Calculated properties

Formula & Space group & Theory & Heat capacity at constant pressure at 300 K (r2SCAN) [J/(mol K)] \\
\hline
CaScPd$_{2}$ & P4/mmm & r2SCAN, quasi-harmonic to first order, at constant pressure, with the electrons' part, if any & 100.0 \\